Computed values

r2SCAN meta-GGA run on La₃Pt₂Zn₉ (Immm, No. 71) finished: DOS at EF = 0.42 per eV per atom